We ran r²SCAN on 15R-silicon carbide (-0.8% uniaxial strain along [11-20]) and found that its energy relative to the unstrained cell is 1.046 meV/atom and its uniaxial stress, positive in tension is -4.076 GPa.
We ran PBEsol on Ga2AlNP2 in I-4m2 (+3% uniaxial strain along [001], other dimensions held) and found that its energy relative to the unstrained cell is 7.142 meV/atom and its uniaxial stress, positive in tension is 4.530 GPa.
When ordered Ga0.75Al0.25P0.25As0.75 in Pmm2 (+1.5% uniaxial strain along [010], other dimensions held) is calculated with PET-OMat-S (machine-learned potential), the energy relative to the unstrained cell is 2.012 meV/atom and the uniaxial stress, positive in tension is 1.834 GPa.
When O1-nickel dioxide in P-3m1 (+1.12% shear strain between [11-20] and [1-100]) is calculated with r²SCAN+D3(BJ), the energy relative to the unstrained cell is 0.568 meV/atom and the shear stress is 1.661 GPa.